Simulation summary

- infinite-layer CuCaO2: r2SCAN conventional cell volume (4 atoms) 46.56 Å³
- VNbMgO2F8 (Cm): LDA conventional cell volume 363.2 Å³, number of formula units Z 2
- In4P3Sb (Amm2): r2SCAN+D4 conventional cell volume 443.1 Å³, number of formula units Z 2, volume per atom 27.70 Å³
- molybdic anhydride-II: r2SCANh conventional cell volume 103.6 Å³, number of atoms in the cell 8
- Be6FeCr2Nb4 (R-3m): r2SCAN conventional cell volume (hexagonal axes) 475.8 Å³, number of atoms in the cell 39
- GaTaNb (P6_3/mmc): r2SCAN conventional cell volume 101.0 Å³, number of atoms in the cell 6
- NaPSe2 (C2/m): PBE conventional cell volume (Z = 4) 450.7 Å³, volume per atom 28.17 Å³
- Al4Cu3Ag3La2 (Amm2): vdW-DF-C09 conventional cell volume (Z = 2) 439.7 Å³, volume per atom 18.32 Å³
- CuPdIrTi (F-43m): r2SCAN+SOC conventional cell volume (Z = 4) 223.3 Å³
- W3HfC2N2 (R-3m): HISS conventional cell volume (hexagonal axes, Z = 3) 251.2 Å³
- Ti2Ru6C (Fm-3m): PBEsol conventional cell volume (Z = 4) 468.2 Å³
- Pb2SiGe2 (Cm): PBEsol conventional cell volume 568.2 Å³, number of formula units Z 4
- SrCaSn2S4 (P2/m): r2SCAN conventional cell volume 203.2 Å³, number of atoms in the cell 8
- Y6Mg2AlIn3 (I4mm): HISS conventional cell volume 626.9 Å³, number of formula units Z 2, volume per atom 26.12 Å³
- NiLuSi3 (Cmmm): rev-vdW-DF2 conventional cell volume 314.2 Å³, number of atoms in the cell 20, volume per atom 15.71 Å³
- Li2TeO3 (P321): r2SCAN+D3(BJ) conventional cell volume 150.1 Å³, number of formula units Z 2, volume per atom 12.51 Å³
- WNb3O8 (P1): r2SCAN conventional cell volume 139.0 Å³, number of atoms in the cell 12
- Ni6Ga2N (Fm-3m): r2SCAN conventional cell volume (36 atoms) 385.8 Å³, volume per atom 10.72 Å³
- Pt3Ir5 (P4/mmm): LDA conventional cell volume (Z = 1) 113.9 Å³, volume per atom 14.24 Å³
- chalcopyrite copper indium disulfide (I-42d): PET-MAD-S 1.6+D3(BJ) (machine-learned potential) conventional cell volume (16 atoms) 333.8 Å³
- Ca6SnSiO2 (P4/mmm): PBEsol conventional cell volume 210.5 Å³, number of formula units Z 1
- AlInCu2O4 (C2/m): MACE-MPA-0+D3(BJ) (machine-learned potential) conventional cell volume (16 atoms) 192.4 Å³, volume per atom 12.02 Å³
- lead monosulfide (PbS) (Pnma): r2SCAN+rVV10 conventional cell volume (8 atoms) 208.7 Å³, volume per atom 26.09 Å³
- Rh2CoMgC (P4/mmm): r2SCAN conventional cell volume 62.05 Å³, number of atoms in the cell 5